First-principles data

Task: estimate the HSE06 result for the (100) surface of FeNi4Al [C2/m] (7.6 Å film).
Answer: near-Fermi-level density of states (DOS, window half-width ≈ 0.2 eV) 0.310 states/eV per atom, near-EF spin polarization -9.92 % and largest atomic spin magnetic moment 3.362 μ_B

Task: estimate the LAK result for ZrTaSe2Te2 [P3m1] (on the lattice of ZrPtSe2Te2).
Answer: near-Fermi-level density of states (DOS, window half-width ≈ 0.2 eV) 0.523 states/eV per atom

Task: estimate the r2SCAN result for Pt₃Te₂ [R32].
Answer: near-Fermi-level density of states (DOS, window half-width ≈ 0.2 eV) 0.300 states/eV per atom

Task: estimate the r2SCAN result for a (001) thin film of HfZrCuSi₄ (about 7 Å thick (on the ordered crystal's own axes), with Au for the outermost Cu) (remark: doubtful).
Answer: near-Fermi-level density of states (DOS, window half-width ≈ 0.2 eV) 0.527 states/eV per atom

Q: What does r2SCAN give for Cr2Pd3Pt5 [Pm] (spins ferromagnetic)?
A: The near-Fermi-level density of states (DOS, window half-width ≈ 0.2 eV) is 1.187 states/eV per atom, the near-EF spin polarization is 50.29 % and the largest atomic spin magnetic moment is 3.327 μ_B.

Task: estimate the r²SCAN+D3(BJ)+SOC result for Mg₂RuGa₃ [R3̄m] (-3% biaxial strain in the (0001) plane, other dimensions held).
Answer: near-Fermi-level density of states (DOS, window half-width ≈ 0.2 eV) 0.329 states/eV per atom, strain energy 22.91 meV atom⁻¹ and average in-plane normal stress (+ tensile, − compressive) -8.254 GPa

Q: What does HSE06+D3(BJ) give for TiSnTaS₆ [P3m1]?
A: The near-Fermi-level density of states (DOS, window half-width ≈ 0.2 eV) is 0.228 states/eV per atom.

Task: estimate the LAK result for PtZnAgSb [F4̄3m].
Answer: near-Fermi-level density of states (DOS, window half-width ≈ 0.2 eV) 0.472 states/eV per atom and ⟨vF⟩ 5.566 10⁵ m/s

Task: estimate the HSE06 result for WPdSi2 [P4/mmm].
Answer: near-Fermi-level density of states (DOS, window half-width ≈ 0.2 eV) 0.359 states/eV per atom and ⟨vF⟩ 5.041 10⁵ m/s

Task: estimate the r2SCAN result for Ag₅Cu [Pmmm].
Answer: near-Fermi-level density of states (DOS, window half-width ≈ 0.2 eV) 0.258 states/eV per atom

Q: What does vdW-DF-cx give for the (010) surface of Ca2GaSi [Amm2] (8.8 Å film)?
A: The near-Fermi-level density of states (DOS, window half-width ≈ 0.2 eV) is 0.416 states/eV per atom.

Task: estimate the OFR2 result for Mg₂PdAg [P4/mmm] (remark: doubtful).
Answer: near-Fermi-level density of states (DOS, window half-width ≈ 0.2 eV) 0.339 states/eV per atom and ⟨vF⟩ 8.874 10⁵ m/s

Task: estimate the LDA result for the (010) surface of Sc3In2Te6 [C2/m] (12.3 Å film).
Answer: near-Fermi-level density of states (DOS, window half-width ≈ 0.2 eV) 0.448 states/eV per atom

As measured, TiSi2 (Fddd) has a plasma energy of 4.2 eV (optical).
Task: estimate the r2SCAN result for C54-titanium disilicide.
Answer: near-Fermi-level density of states (DOS, window half-width ≈ 0.2 eV) 0.348 states/eV per atom, unscreened plasma energy averaged over polarisation directions 5.329 eV and ρ0λ averaged over transport directions 11.98 10⁻¹⁶ Ω m²

Task: estimate the LDA result for FeB-type titanium monosilicide (+0.5% biaxial strain in the (001) plane).
Answer: near-Fermi-level density of states (DOS, window half-width ≈ 0.2 eV) 0.317 states/eV per atom

Task: estimate the r²SCAN+SOC result for Cu₂HgPbS₄ [I4̄2m] (at 2 GPa).
Answer: near-Fermi-level density of states (DOS, window half-width ≈ 0.2 eV) 0.196 states/eV per atom

Task: estimate the r²SCAN+D3(BJ) result for 3R-NbSe2 [R3m] (-1.5% uniaxial strain along [11-20], other dimensions held).
Answer: near-Fermi-level density of states (DOS, window half-width ≈ 0.2 eV) 0.890 states/eV per atom, ⟨vF⟩ 2.420 10⁵ m/s, strain energy 2.417 meV atom⁻¹ and uniaxial stress (tension positive) -2.445 GPa

Q: What does r²SCAN+D3(BJ) give for Ba₂Bi₃ [Immm] (+2% biaxial strain in the (001) plane, other dimensions held)?
A: The near-Fermi-level density of states (DOS, window half-width ≈ 0.2 eV) is 0.456 states/eV per atom, the strain energy is 8.576 meV atom⁻¹ and the average in-plane normal stress (+ tensile, − compressive) is 1.713 GPa.

Q: What does optB86b-vdW give for TaRu₃ [I4/mmm]?
A: The near-Fermi-level density of states (DOS, window half-width ≈ 0.2 eV) is 1.042 states/eV per atom and the ⟨vF⟩ is 4.467 10⁵ m/s.

Task: estimate the r²SCAN-L result for Ru₆CoCu [Pm3̄].
Answer: near-Fermi-level density of states (DOS, window half-width ≈ 0.2 eV) 1.300 states/eV per atom, near-EF spin polarization 6.52 % and largest atomic spin magnetic moment 1.481 μ_B

Q: What does r2SCAN give for the (112̄0) BaSrPdGa surface [R3m] (4.4 Å film)?
A: The near-Fermi-level density of states (DOS, window half-width ≈ 0.2 eV) is 0.823 states/eV per atom.

Q: What does r2SCAN give for ordered NiGe₀.₅Si₀.₅ [Pmc2₁] (+1.6% uniaxial strain along [100], other dimensions held) (remark: doubtful: the k-mesh, or the interpolation on it, may be too coarse)?
A: The near-Fermi-level density of states (DOS, window half-width ≈ 0.2 eV) is 0.275 states/eV per atom.

Q: What does r2SCAN give for YB [R3̄m]?
A: The near-Fermi-level density of states (DOS, window half-width ≈ 0.2 eV) is 0.777 states/eV per atom, the ⟨vF⟩ is 3.350 10⁵ m/s, the unscreened plasma energy averaged over polarisation directions is 4.137 eV, the ωp (basal plane) is 4.502 eV, the unscreened plasma frequency along c is 3.289 eV and the ρ0λ averaged over transport directions is 11.11 10⁻¹⁶ Ω m².

Q: What does rev-vdW-DF2 give for the (110) surface of RuZn4 [I4/m] (8.8 Å film)?
A: The near-Fermi-level density of states (DOS, window half-width ≈ 0.2 eV) is 0.404 states/eV per atom.

Q: What does r2SCAN give for Hf₂OSe [P6₃/mmc]?
A: The near-Fermi-level density of states (DOS, window half-width ≈ 0.2 eV) is 0.235 states/eV per atom.

Q: What does PBEsol give for VRh [P2/m]?
A: The near-Fermi-level density of states (DOS, window half-width ≈ 0.2 eV) is 0.735 states/eV per atom, the shear modulus (VRH average) is 106.2 GPa, the isotropic Young's modulus in the Voigt–Reuss–Hill (VRH) scheme is 280.0 GPa, the Poisson's ratio from the Hill-averaged bulk and shear moduli is 0.318, the polycrystalline longitudinal sound velocity is 6.412 km/s and the aggregate shear-wave velocity VS is 3.309 km/s.

Task: estimate the rVV10 result for Ba₂Au₂CoO₂Se₂ [I4/mmm].
Answer: near-Fermi-level density of states (DOS, window half-width ≈ 0.2 eV) 0.507 states/eV per atom, near-EF spin polarization -72.05 % and largest atomic spin magnetic moment 1.957 μ_B

Task: estimate the r2SCAN result for ZrHfNbN₃ [P3m1].
Answer: near-Fermi-level density of states (DOS, window half-width ≈ 0.2 eV) 0.331 states/eV per atom

Q: What does PBEsol+U give for ScCu2Al3 [P6/mmm]?
A: The near-Fermi-level density of states (DOS, window half-width ≈ 0.2 eV) is 0.290 states/eV per atom.

Task: estimate the HSE06 result for the (110) Ta₃Mn surface [P4/mmm] (6.6 Å film).
Answer: near-Fermi-level density of states (DOS, window half-width ≈ 0.2 eV) 0.992 states/eV per atom

Task: estimate the HSE06 result for Zr₂AlSiGe [Imm2].
Answer: near-Fermi-level density of states (DOS, window half-width ≈ 0.2 eV) 0.340 states/eV per atom, shear modulus (VRH average) 79.85 GPa, isotropic Young's modulus in the Voigt–Reuss–Hill (VRH) scheme 199.9 GPa, Poisson's ratio from the Hill-averaged bulk and shear moduli 0.252, polycrystalline longitudinal sound velocity 6.405 km/s and aggregate shear-wave velocity VS 3.689 km/s

Q: What does PBEsol give for the (110) HfTi₂Se surface [Cmcm] (9.9 Å film)?
A: The near-Fermi-level density of states (DOS, window half-width ≈ 0.2 eV) is 0.824 states/eV per atom.